formula	space group	case	functional	remark	E_surf [J/m2]
monoclinic thallium gallium aluminum iodide TlGaAlI3	P21/m	(1 1 -1) facet	r2SCAN+rVV10	perhaps lowered by a distortion	0.26
tetragonal B2C2Y	I4/mcm	(1 0 1) facet, film 10.6 angstroms in thickness	PET-OMAD-S (machine-learned potential)	-	1.85
Fe6GaGe	P4/mmm	(112) surface, ending in Fe6GaGe over Fe6GaGe	r2SCAN	-	1.88
ZnBe2Te3	Cc	(101) surface	r2SCAN+rVV10	-	0.52